Computed values

r²SCAN gives MgSc2S3 (Pnma) an optical dielectric constant (real part, 633 nm) of -2.5 and an optical dielectric constant (imaginary part, 633 nm) of 2.5.
r²SCAN gives the Sc-Pt-Ga compound Sc3Pt2Ga9 (Immm) an optical dielectric constant (real part, 633 nm) of 4.7 and an optical dielectric constant (imaginary part, 633 nm) of 28.
r²SCAN gives the Mg-Rh-Cu-In compound MgRhCuIn (F-43m) an optical dielectric constant (real part, 633 nm) of -5.0 and an optical dielectric constant (imaginary part, 633 nm) of 8.3.
r²SCAN gives the Cu-Au-Ga compound CuAuGa (Ama2) an optical dielectric constant (real part, 633 nm) of -14 and an optical dielectric constant (imaginary part, 633 nm) of 17.
r²SCAN predicts that eta-Cu2OTi4 has an optical dielectric constant (real part, 633 nm) of 4.5 and an optical dielectric constant (imaginary part, 633 nm) of 20.
r²SCAN gives Ca2NiRhN2 (Pmmm) an optical dielectric constant (real part, 633 nm) of -1.5 and an optical dielectric constant (imaginary part, 633 nm) of 4.9.
r²SCAN gives the Ca-Mg-In compound Ca3Mg4In4 (Immm) an optical dielectric constant (real part, 633 nm) of -6.0 and an optical dielectric constant (imaginary part, 633 nm) of 29.
r²SCAN gives magnesium rhodium telluride (MgRhTe) (F-43m) an optical dielectric constant (real part, 633 nm) of 2.5 and an optical dielectric constant (imaginary part, 633 nm) of 5.4.
r²SCAN predicts that Ba2PdGa7 (P-4m2) has an optical dielectric constant (real part, 633 nm) of -3.9 and an optical dielectric constant (imaginary part, 633 nm) of 27.
r²SCAN predicts that KB6 (Pm-3m) has an optical dielectric constant (real part, 633 nm) of -1.2 and an optical dielectric constant (imaginary part, 633 nm) of 0.48.
r²SCAN predicts that the Lu-Pd-Ga compound LuPdGa (Pnma) has an optical dielectric constant (real part, 633 nm) of -6.5 and an optical dielectric constant (imaginary part, 633 nm) of 16.
r²SCAN gives the Sr-Pd compound Sr6Pd5 (Immm) an optical dielectric constant (real part, 633 nm) of -6.2 and an optical dielectric constant (imaginary part, 633 nm) of 13.
r²SCAN+rVV10 gives InSn2Se3 (I4/mmm) an optical dielectric constant (real part, 633 nm) of 10 and an optical dielectric constant (imaginary part, 633 nm) of 25.
r²SCAN+rVV10 gives La8AsP3Se4 (R-3m) an optical dielectric constant (real part, 633 nm) of 4.8 and an optical dielectric constant (imaginary part, 633 nm) of 0.97.
r²SCAN predicts that calcium lanthanum platinum germanide (CaLa2Pt4Ge3) (P-4m2) has an optical dielectric constant (real part, 633 nm) of 1.0 and an optical dielectric constant (imaginary part, 633 nm) of 12.
r²SCAN predicts that lanthanum ruthenium iridium germanide (La2RuIr3Ge4) (P-4m2) has an optical dielectric constant (real part, 633 nm) of 1.5 and an optical dielectric constant (imaginary part, 633 nm) of 17.
r²SCAN gives Sc4Pt2AuZn (R-3m) an optical dielectric constant (real part, 633 nm) of -4.1 and an optical dielectric constant (imaginary part, 633 nm) of 6.7.
r²SCAN predicts that the Sc-Mg-Rh-Zn compound Sc2MgRh4Zn (R-3m) has an optical dielectric constant (real part, 633 nm) of -5.1 and an optical dielectric constant (imaginary part, 633 nm) of 14.
r²SCAN predicts that calcium gold silicide (Ca2Au3Si) (Cm) has an optical dielectric constant (real part, 633 nm) of 0.05 and an optical dielectric constant (imaginary part, 633 nm) of 16.
r²SCAN+rVV10 gives calcium arsenide (Ca2As) (I4/mmm) an optical dielectric constant (real part, 633 nm) of 8.0 and an optical dielectric constant (imaginary part, 633 nm) of 5.1.
r²SCAN gives the Rh-Ir-Ga compound Rh3IrGa4 (P4/mmm) an optical dielectric constant (real part, 633 nm) of 5.4 and an optical dielectric constant (imaginary part, 633 nm) of 16.
r²SCAN gives O2S2Sc3 (C2/m) an optical dielectric constant (real part, 633 nm) of 1.9 and an optical dielectric constant (imaginary part, 633 nm) of 2.0.
r²SCAN predicts that palladium copper arsenide (Pd2Cu2As) (C2/c) has an optical dielectric constant (real part, 633 nm) of -4.0 and an optical dielectric constant (imaginary part, 633 nm) of 19.
r²SCAN predicts that dysprosium cobalt indium germanide (Dy7Co4InGe12) (P4/m) has an optical dielectric constant (real part, 633 nm) of 6.8 and an optical dielectric constant (imaginary part, 633 nm) of 22.
r²SCAN predicts that the Ga-Al compound Ga6Al (P4/nbm) has an optical dielectric constant (real part, 633 nm) of -48 and an optical dielectric constant (imaginary part, 633 nm) of 36.
r²SCAN gives ScFeCo4 (F-43m) an optical dielectric constant (real part, 633 nm) of -8.7 and an optical dielectric constant (imaginary part, 633 nm) of 22.
r²SCAN gives CMn5Si (Cmcm) an optical dielectric constant (real part, 633 nm) of 4.4 and an optical dielectric constant (imaginary part, 633 nm) of 22.
r²SCAN gives the Sc-Mg-Ru compound Sc5MgRu6 (Immm) an optical dielectric constant (real part, 633 nm) of -3.6 and an optical dielectric constant (imaginary part, 633 nm) of 5.5.
r²SCAN predicts that rhodium sulfide (Rh3S8) (R-3) has an optical dielectric constant (real part, 633 nm) of 14 and an optical dielectric constant (imaginary part, 633 nm) of 18.
r²SCAN gives Ca2Ag4Ga5 (Immm) an optical dielectric constant (real part, 633 nm) of -10 and an optical dielectric constant (imaginary part, 633 nm) of 19.
r²SCAN gives ruthenium iridium silicide (RuIr3Si2) (Pmc21) an optical dielectric constant (real part, 633 nm) of 5.0 and an optical dielectric constant (imaginary part, 633 nm) of 26.
r²SCAN predicts that titanium ruthenium sulfide (Ti2RuS4) (C2/m) has an optical dielectric constant (real part, 633 nm) of 2.8 and an optical dielectric constant (imaginary part, 633 nm) of 12.